Simulation summary

Cr2(SO4)3 (chromic sulfate) (R-3), (01-12) facet, O termination above O and O / r2SCAN+U / occupied surface-state level above the bulk VBM 0.32 eV / onset of empty surface states below the bulk CB edge 0.62 eV / directionally averaged tensile surface stress 0.4 N/m
Ga2GeSe (I-42d), (101) facet, a half layer of Ga termination above Se / DFT (r2SCAN) / occupied surface-state level above the bulk VBM 0.28 eV / directionally averaged tensile surface stress 1.7 N/m
orthorhombic yttrium indium oxide, (100) facet, 2 O termination above YO / DFT (r2SCAN) / occupied surface-state level above the bulk VBM 0.17 eV / onset of empty surface states below the bulk CB edge 0.75 eV / directionally averaged tensile surface stress 1.0 N/m
Li8SiO6 (octalithium silicate) (P63cm), (11-20) facet, O termination above 3 Li (out of Li3O) and Li2O2 / DFT (r2SCAN) / occupied surface-state level above the bulk VBM 1.10 eV / onset of empty surface states below the bulk CB edge 1.64 eV / directionally averaged tensile surface stress 0.9 N/m
K2GeF6 (potassium hexafluorogermanate) (P-3m1), (10-10) facet, K termination above F / DFT (r2SCAN) / occupied surface-state level above the bulk VBM 0.11 eV / directionally averaged tensile surface stress 0.2 N/m
Y2WO6 (P2/c), (100) surface, ending in half a plane of YO2 over O / DFT (r2SCAN) / occupied surface-state level above the bulk VBM 0.22 eV / directionally averaged tensile surface stress 0.2 N/m
LaGaTeO6 (P-31c), (10-10) facet, Ga (out of GaTe) termination above a half layer of O, a half layer of O, Te (out of GaTe) and La2O4 / DFT (r2SCAN) / occupied surface-state level above the bulk VBM 0.41 eV / onset of empty surface states below the bulk CB edge 0.21 eV / directionally averaged tensile surface stress 0.0 N/m
calcium metaborate-I, (101) facet, a half layer of O termination above BO, O, BO, 2 Ca, BO, O, BO and 2 O / DFT (r2SCAN) / occupied surface-state level above the bulk VBM 1.12 eV / onset of empty surface states below the bulk CB edge 0.42 eV / directionally averaged tensile surface stress 0.0 N/m
CaAl2Ge2O8 (P-3), (10-11) facet, O termination above Al / DFT (r2SCAN) / occupied surface-state level above the bulk VBM 0.83 eV / directionally averaged tensile surface stress 0.4 N/m
beta-RbMnCl3·2H2O, (021) facet, Cl0.5H (out of ClH) termination above a half layer of RbMnClH2O2, 0.5 Cl (out of ClH) and ClH / r2SCAN+U / occupied surface-state level above the bulk VBM 0.15 eV / directionally averaged tensile surface stress 0.3 N/m
C6H8Cl2CuN2 (C2/m), (100) facet, H2Cl termination above 2 H / r2SCAN+rVV10 / occupied surface-state level above the bulk VBM 0.10 eV / directionally averaged tensile surface stress 0.1 N/m